Simulation summary

Q: What does r2SCAN+rVV10 give for the 119Sn Mössbauer spectrum of Na2In2SnSe6 in C2/m?
A: The isomer shift against CaSnO3 or SnO2 (Sn) is 1.33 mm/s, the quadrupole splitting (Sn) is 0.42 mm/s, the field gradient Vzz (Sn) is -5.07 ×10²¹ V/m² and the field gradient's asymmetry (Sn) is 0.03.

Task: estimate the DFT-r2SCAN result for the 119Sn Mössbauer spectrum of La3PdPt2Sn3 in P-62m.
Answer: isomer shift against CaSnO3 or SnO2 (Sn) 1.88 mm/s, quadrupole splitting (Sn) -0.81 mm/s, field gradient Vzz (Sn) 9.50 ×10²¹ V/m² and field gradient's asymmetry (Sn) 0.44

Q: What does DFT-r2SCAN give for the 119Sn Mössbauer spectrum of YbNiSn in Pnma?
A: The isomer shift against CaSnO3 or SnO2 (Sn) is 1.72 mm/s, the quadrupole splitting (Sn) is -0.83 mm/s, the field gradient Vzz (Sn) is 10.0 ×10²¹ V/m² and the field gradient's asymmetry (Sn) is 0.04.

Task: estimate the DFT-r2SCAN result for the 119Sn Mössbauer spectrum of Mn5SnO8 in C2.
Answer: isomer shift against CaSnO3 or SnO2 (Sn) 0.77 mm/s, quadrupole splitting (Sn) 0.10 mm/s, field gradient Vzz (Sn) -1.20 ×10²¹ V/m² and field gradient's asymmetry (Sn) 0.56

Task: estimate the DFT-r2SCAN result for the 119Sn Mössbauer spectrum of Mg2AgSn in P4/mmm.
Answer: isomer shift against CaSnO3 or SnO2 (Sn) 2.10 mm/s, quadrupole splitting (Sn) 0.80 mm/s, field gradient Vzz (Sn) -9.67 ×10²¹ V/m² and field gradient's asymmetry (Sn) 0.00

Q: What does DFT-r2SCAN give for the 119Sn Mössbauer spectrum of TiV2Sn in Ama2?
A: The isomer shift against CaSnO3 or SnO2 (Sn) is 1.45 mm/s, the quadrupole splitting (Sn) is -0.14 mm/s, the field gradient Vzz (Sn) is 1.53 ×10²¹ V/m² and the field gradient's asymmetry (Sn) is 0.78.

Task: estimate the r2SCAN+rVV10 result for the 119Sn Mössbauer spectrum of SrAg2SnSe2S2 in C2.
Answer: isomer shift against CaSnO3 or SnO2 (Sn) 1.48 mm/s, quadrupole splitting (Sn) -0.15 mm/s, field gradient Vzz (Sn) 1.81 ×10²¹ V/m² and field gradient's asymmetry (Sn) 0.10

Task: estimate the DFT-r2SCAN result for the 119Sn Mössbauer spectrum of Ca2Cu4SnAs3 in P-4m2.
Answer: isomer shift against CaSnO3 or SnO2 (Sn) 2.16 mm/s, quadrupole splitting (Sn) 2.03 mm/s, field gradient Vzz (Sn) -24.4 ×10²¹ V/m² and field gradient's asymmetry (Sn) 0.00

Q: What does r2SCAN+rVV10 give for the 119Sn Mössbauer spectrum of SnBi2As3 in I4/mmm?
A: The isomer shift against CaSnO3 or SnO2 (Sn) is 2.59 mm/s, the quadrupole splitting (Sn) is 0.12 mm/s, the field gradient Vzz (Sn) is -1.49 ×10²¹ V/m² and the field gradient's asymmetry (Sn) is 0.00.

Task: estimate the DFT-r2SCAN result for the 119Sn Mössbauer spectrum of FrRbSnO3 in C2/c.
Answer: isomer shift against CaSnO3 or SnO2 (Sn) 0.49 mm/s, quadrupole splitting (Sn) -0.97 mm/s, field gradient Vzz (Sn) 10.3 ×10²¹ V/m² and field gradient's asymmetry (Sn) 0.95

Q: What does DFT-r2SCAN give for the 119Sn Mössbauer spectrum of Mg8Sn in I4/mmm?
A: The isomer shift against CaSnO3 or SnO2 (Sn) is 2.13 mm/s, the quadrupole splitting (Sn) is 0.42 mm/s, the field gradient Vzz (Sn) is -5.09 ×10²¹ V/m² and the field gradient's asymmetry (Sn) is 0.00.

Q: What does r2SCAN+rVV10 give for the 119Sn Mössbauer spectrum of Sn2VF8 in C2/m?
A: The isomer shift against CaSnO3 or SnO2 (Sn) is 4.03 mm/s, the quadrupole splitting (Sn) is 1.26 mm/s, the field gradient Vzz (Sn) is -14.8 ×10²¹ V/m² and the field gradient's asymmetry (Sn) is 0.39.

Q: What does DFT-r2SCAN give for the 119Sn Mössbauer spectrum of MgMnSnS4 in Imma?
A: The isomer shift against CaSnO3 or SnO2 (Sn) is 1.18 mm/s, the quadrupole splitting (Sn) is 0.67 mm/s, the field gradient Vzz (Sn) is -7.97 ×10²¹ V/m² and the field gradient's asymmetry (Sn) is 0.21.

Task: estimate the DFT-r2SCAN result for the 119Sn Mössbauer spectrum of Sc6RuSn2 in P-62m.
Answer: isomer shift against CaSnO3 or SnO2 (Sn) 1.77 mm/s, quadrupole splitting (Sn) -0.39 mm/s, field gradient Vzz (Sn) 4.68 ×10²¹ V/m² and field gradient's asymmetry (Sn) 0.00

Q: What does DFT-r2SCAN give for the 119Sn Mössbauer spectrum of ScRh2Sn in P4/mmm?
A: The isomer shift against CaSnO3 or SnO2 (Sn) is 1.44 mm/s, the quadrupole splitting (Sn) is -0.58 mm/s, the field gradient Vzz (Sn) is 7.00 ×10²¹ V/m² and the field gradient's asymmetry (Sn) is 0.00.

Task: estimate the r2SCAN+rVV10 result for the 119Sn Mössbauer spectrum of Sr3Pb2SnSe6 in C2/m.
Answer: isomer shift against CaSnO3 or SnO2 (Sn) 4.02 mm/s, quadrupole splitting (Sn) -0.04 mm/s, field gradient Vzz (Sn) 0.43 ×10²¹ V/m² and field gradient's asymmetry (Sn) 0.23

Task: estimate the DFT-r2SCAN result for the 119Sn Mössbauer spectrum of Be2SnGeAs4 in I-4.
Answer: isomer shift against CaSnO3 or SnO2 (Sn) 1.78 mm/s, quadrupole splitting (Sn) -0.01 mm/s, field gradient Vzz (Sn) 0.073 ×10²¹ V/m² and field gradient's asymmetry (Sn) 0.00

Task: estimate the r2SCAN+rVV10 result for the 119Sn Mössbauer spectrum of BaAg2SnSe4 in Ama2.
Answer: isomer shift against CaSnO3 or SnO2 (Sn) 1.64 mm/s, quadrupole splitting (Sn) 0.51 mm/s, field gradient Vzz (Sn) -6.05 ×10²¹ V/m² and field gradient's asymmetry (Sn) 0.34

Q: What does DFT-r2SCAN give for the 119Sn Mössbauer spectrum of YInSn in Cmcm?
A: The isomer shift against CaSnO3 or SnO2 (Sn) is 2.09 mm/s, the quadrupole splitting (Sn) is -1.78 mm/s, the field gradient Vzz (Sn) is 19.4 ×10²¹ V/m² and the field gradient's asymmetry (Sn) is 0.80.

Q: What does DFT-r2SCAN give for the 119Sn Mössbauer spectrum of Cu2Au8Sn in Cmmm?
A: The isomer shift against CaSnO3 or SnO2 (Sn) is 1.92 mm/s, the quadrupole splitting (Sn) is -0.98 mm/s, the field gradient Vzz (Sn) is 10.9 ×10²¹ V/m² and the field gradient's asymmetry (Sn) is 0.72.

Q: What does r2SCAN+rVV10 give for the 119Sn Mössbauer spectrum of GdAuSnTe3 in Cmcm?
A: The isomer shift against CaSnO3 or SnO2 (Sn) is 3.68 mm/s, the quadrupole splitting (Sn) is -0.39 mm/s, the field gradient Vzz (Sn) is 4.57 ×10²¹ V/m² and the field gradient's asymmetry (Sn) is 0.49.

Task: estimate the DFT-r2SCAN result for the 119Sn Mössbauer spectrum of NbCuSn in Pnma.
Answer: isomer shift against CaSnO3 or SnO2 (Sn) 1.48 mm/s, quadrupole splitting (Sn) -0.80 mm/s, field gradient Vzz (Sn) 9.35 ×10²¹ V/m² and field gradient's asymmetry (Sn) 0.47

Q: What does DFT-r2SCAN give for the 119Sn Mössbauer spectrum of Pd6GaSn2 in P-62m?
A: The isomer shift against CaSnO3 or SnO2 (Sn) is 1.62 mm/s, the quadrupole splitting (Sn) is -1.10 mm/s, the field gradient Vzz (Sn) is 13.3 ×10²¹ V/m² and the field gradient's asymmetry (Sn) is 0.00.

Q: What does DFT-r2SCAN give for the 119Sn Mössbauer spectrum of SrMg2InSn2 in P-3m1?
A: The isomer shift against CaSnO3 or SnO2 (Sn) is 2.12 mm/s and the quadrupole splitting (Sn) is 0.04 mm/s.